Q: What does DFT-HSE06 give for TlYS2 (R-3m, No. 166)?
A: The Young's modulus is 70 GPa, the G is 28 GPa and the bulk modulus B is 48 GPa.

Task: estimate the DFT-r2SCAN result for MgHfPt6 (P4/mmm, No. 123).
Answer: G 98.4 GPa, Young's modulus 258 GPa, Poisson ratio (ν) 0.31, ρ 18.3 g/cc, K 227 GPa and universal anisotropy index A^U 0.29

Task: estimate the DFT-r2SCAN result for Ba3Lu2O5Se (P4/mmm, No. 123).
Answer: C11 161 GPa, C12 81.8 GPa, C13 46.3 GPa, C33 90.0 GPa, C44 26.2 GPa and C66 65.2 GPa

Q: What does MACE-MPA-0 (machine-learned potential) give for Hf2Pt2Co2ZnGa (P-4m2, No. 115) (pressurized to 3 GPa)?
A: The V/N is 15 A^3/atom.

Q: What does DFT-r2SCAN give for Hf6RuSn2 (P-62m, No. 189)?
A: The perceptual lightness L* is 76, the color coordinate a* is 0.00, the CIELAB b* (+ yellow, − blue) is 4 and the C* (CIELAB color) is 4.

Q: What does DFT-r2SCAN give for La2Co2In2C (C2/m, No. 12)?
A: The average volume of lanthanum atoms by Bader partitioning is 23.1 Å3, the average volume of cobalt atoms by Bader partitioning is 17.3 Å3, the average volume of indium atoms by Bader partitioning is 26.1 Å3 and the average volume of carbon atoms by Bader partitioning is 13.3 Å3.

Q: What does r²SCAN + SOC give for Co4PdPt5 (P4/mmm, No. 123)?
A: The anisotropy constant K is 4.38 MJ/m³, the MCA energy is 0.94 meV per magnetic atom, the hardness parameter κ is 2.64, the BH_max limit is 157 kJ/m³ and the spin magnetization is 0.89 T.

Q: What does DFT-HSE06 give for C on O's site next to Hf on Ga's site in beta-Ga2O3 (C2/m) (remark: the host may rearrange around C_O–Hf_Ga(+2))?
A: The total magnetisation (charge state +2) is 1 μB.

Q: What does DFT-r2SCAN give for CsEuW2O8 (C2/c, No. 15)?
A: The average electron effective mass is 33.00 m_0.

Q: What does HSE06 + SOC give for In3AlF6 (Fmmm, No. 69)?
A: The relaxation-time-normalized electrical conductivity of the undoped crystal at 900 K is 0.00033 ×10¹⁸ per Ω m s.

Task: estimate the r²SCAN+rVV10 result for C24H18Cl2N4O2 (P-1).
Answer: calculated energy band gap 1.5 eV

Task: estimate the r²SCAN+U result for Zr2WO6 (P42/nmc) (remark: the magnetic order is undecided).
Answer: site magnetic moment (max.) 1.08 μB, μ_0M 0.24 T and lowest energy among non-FM spin configurations, referenced to FM 0.0 meV per magnetic atom

Task: estimate the DFT-HSE06 result for Y3AlN4 (R-3m, No. 166) (lattice fixed to that of Sc3AlN4).
Answer: calculated lowest direct band-gap energy E_dir 1.526 eV

Q: What does DFT-HSE06 give for CsAcGeO4 (P21/m, No. 11)?
A: The calculated minimum vertical gap between the valence and conduction bands is 5.27 eV, the calculated band-gap energy (incl. SOC) is 5.26 eV and the calculated E_g^dir (with SOC) is 5.26 eV.

Q: What does DFT-PBEsol give for PdLiIn2 (Fm-3m, No. 225)?
A: The λ_ep is 0.428 and the mean free path of electrons at 300 K is 13.26 nm.

Task: estimate the r²SCAN+rVV10 with HSE06 band edges result for a nitrogen-on-sulfur substitution (N_S) in Ag2HgSnTe2S2 (C2, No. 5) (growth conditions giving the lowest defect formation energy).
Answer: formation energy with the Fermi level at midgap 3.37 eV

Q: What does N12-SX give for a β-SrCN2(11-20) slab (7.9 Å thin film)?
A: The calculated lowest direct band-gap energy E_dir is 3.682 eV.

Task: estimate the DFT-r2SCAN result for ZrNb4 (C2/m).
Answer: middle principal plasma frequency normalised by the highest 0.97, fraction of incident solar radiation absorbed by a flat surface 30 %, T_vis (daylight, 200 nm thick film) 0.00 %, localized surface plasmon resonance quality factor −ε_1/ε_2 at 555 nm 0.04, reflectance at 555 nm 52 % and reflectance difference between polarizations at 555 nm 2 points

Q: What does r²SCAN+SOC give for CrIr5 (Cmmm, No. 65)?
A: The magnetic moment per atom is 0.2 μB/atom.

Task: estimate the DFT-r2SCAN result for tetragonal Mn2NiGa (I-4m2, No. 119).
Answer: Ni atomic magnetic moment μ(Ni) 0.21 μB

Task: estimate the DFT-r2SCAN result for Cr2Pd9Pt (P4/mmm).
Answer: Cr-3d N(E_F) per eV per Cr atom 1.62, Pd-4d N(E_F) per eV per Pd atom 1.26 and Pt-5d N(E_F) per eV per Pt atom 1.58

Task: estimate the DFT-r2SCAN result for Li2Cu2PoO6 (C2/m, No. 12).
Answer: b-axis hole effective mass 10 m_0, hole effective mass at 11° from the normal to the bc plane 11 m_0 and hole band mass in a direction inclined at 11° to [001] 33 m_0

Task: estimate the r²SCAN+rVV10 result for amorphous Zr12Nb10.4Hf9.2O68.4 (remark: a learned potential made the glass).
Answer: high-frequency dielectric constant 4.70 and ε(0) 22.6

Q: What does DFT-r2SCAN give for Li3PuSe3 (R-3)?
A: The calculated energy band gap is 1.0 eV.